{"formula": "SnSb2Te", "sg": "R3m, #160", "xc": "r2SCAN+rVV10", "exfoliation energy [meV/Å²]": 22.3, "exfoliation energy without the dispersion term [meV/Å²]": 6.7}
{"formula": "Li2TcCl6", "sg": "R-3, #148", "xc": "r2SCAN+rVV10", "exfoliation energy [meV/Å²]": 12.3, "exfoliation energy without the dispersion term [meV/Å²]": 2.33}
{"formula": "Y4O", "sg": "C2/c, #15", "xc": "r2SCAN+rVV10", "exfoliation energy [meV/Å²]": 120.1, "exfoliation energy [meV/atom]": 659, "exfoliation energy from a better stacking [meV/Å²]": 121.1}
{"formula": "TmOCl", "sg": "R-3m", "xc": "r2SCAN+D4", "exfoliation energy [meV/Å²]": 10.2}
{"formula": "Au2SnS3", "sg": "Cmc2_1, #36", "xc": "r2SCAN+rVV10", "exfoliation energy [meV/Å²]": 20.0, "exfoliation energy [meV/atom]": 87, "layer ionisation energy [eV]": 5.88}
{"formula": "TaHS2", "sg": "R3m, #160", "xc": "r2SCAN+rVV10", "exfoliation energy [meV/Å²]": 20.7, "exfoliation energy [meV/atom]": 50, "layer ionisation energy [eV]": 6.94}
{"formula": "TiTeSe", "sg": "P3m1, #156", "xc": "r2SCAN+rVV10", "exfoliation energy [meV/Å²]": 21.6}
{"formula": "YB", "sg": "Cmcm, #63", "xc": "r2SCAN+rVV10", "exfoliation energy [meV/Å²]": 110.5, "exfoliation energy [meV/atom]": 313, "layer states at Fermi level [per eV per atom]": 0.48, "layer work function [eV]": 3.49, "layer net moment [μB per formula unit]": 0.24}
{"formula": "CrHfTe4", "sg": "P2/m, #10", "xc": "r2SCAN+rVV10", "exfoliation energy [meV/Å²]": 20.6, "exfoliation energy [meV/atom]": 90, "layer states at Fermi level [per eV per atom]": 0.28, "layer work function [eV]": 5.42, "layer net moment [μB per formula unit]": 2.68}
{"formula": "Mn2PtSe6", "sg": "C2/m", "xc": "r2SCAN+rVV10", "exfoliation energy [meV/Å²]": 19.5, "exfoliation energy [meV/atom]": 73, "exfoliation energy from a better stacking [meV/Å²]": 20.1}
{"formula": "CdMn2Br6", "sg": "C2/m, #12", "xc": "r2SCAN+U+rVV10", "exfoliation energy [meV/Å²]": 12.5, "exfoliation energy [meV/atom]": 55, "layer ionisation energy [eV]": 6.96, "layer electron affinity [eV]": 3.27}
{"formula": "PuSnBr6", "sg": "C2/m, #12", "xc": "r2SCAN+rVV10", "exfoliation energy [meV/Å²]": 12.2, "exfoliation energy [meV/atom]": 73, "layer ionisation energy [eV]": 6.49, "layer electron affinity [eV]": 6.34}